Computed values

MnRu (#187) by r2SCAN meta-GGA => cell volume V (Z = 1) 27.12 Å³
PbZnS₂ (#31) by HSE06 hybrid DFT => cell volume V (8 atoms) 208.7 Å³
half-Heusler LiZnP by PET-OMAD-S (machine-learned potential) => cell volume 182.4 Å³, number of atoms in the cell 12
Be₁₅PbGe₁₆P₃₂ (#81) by HSE06 hybrid DFT => conventional cell volume (64 atoms) 1141 Å³
PdNi₃In₆ (#156) by DFT (PBEsol) => unit cell volume 179.1 Å³, number of atoms in the cell 10
HfNbAlC (#164) by PET-OMat-S (machine-learned potential) => volume of the conventional unit cell (8 atoms) 126.0 Å³, volume per atom 15.75 Å³
CuAlSi₂As₄ (#82) by r2SCAN meta-GGA => unit cell volume 336.6 Å³, number of formula units Z 2
YPt2Si (Pnma) by DFT (PBE) => unit cell volume (Z = 4) 283.2 Å³
Ru₂FeV (#225) by SevenNet-l3i5 (machine-learned potential) => unit cell volume (Z = 4) 216.6 Å³
Rb2Pt3Te4 (Fmmm) by DFT-LDA => unit cell volume 1055 Å³, number of atoms in the cell 36
Ba₄CuAgSb₂O₈ (#139) by MACE-MPA-0 (machine-learned potential) => cell volume 630.8 Å³, number of atoms in the cell 32
half-Heusler TiFeSb by r2SCAN meta-GGA => unit-cell volume (12 atoms) 216.1 Å³, volume per atom 18.01 Å³
Al₂Se₂Te (#71) by DFT (PBEsol) => conventional cell volume 235.6 Å³, number of formula units Z 2
AgI₂ (#166) by r²SCAN+rVV10 => unit cell volume (hexagonal axes) 620.8 Å³, number of formula units Z 6
alpha-CF4 (C2/c) by PET-OMat-S+D3(BJ) (machine-learned potential) => unit cell volume (Z = 4) 276.1 Å³
Ga₂Al₄P₃As₃ (#6) by DFT (PBEsol) => unit cell volume 258.7 Å³, number of atoms in the cell 12, volume per atom 21.56 Å³
TiMo₅Al₂ (#115) by AM05 => unit cell volume (8 atoms) 119.5 Å³, volume per atom 14.93 Å³
MgCd2SeTe2 (P3m1) by PET-OMAD-S (machine-learned potential) => unit cell volume 189.6 Å³, number of atoms in the cell 6, volume per atom 31.60 Å³
La₈RuIr₂Pd (#10) by r2SCAN meta-GGA => unit cell volume (Z = 1) 403.3 Å³, volume per atom 33.61 Å³
KPO₃ (#62) by r2SCAN meta-GGA => unit cell volume (Z = 4) 322.8 Å³
Co₂PdAl₃ (#123) by AM05 => conventional cell volume 73.17 Å³, number of formula units Z 1, volume per atom 12.20 Å³
Co₆Pd (#12) by DFT (PBEsol) => cell volume V (Z = 2) 154.8 Å³
BaTaAu₄Al₄ (#99) by DFT (PBE) => unit-cell volume (10 atoms) 202.4 Å³
Ca3AuSi2 (P21/c) by r2SCAN meta-GGA => unit cell volume 604.6 Å³, number of atoms in the cell 24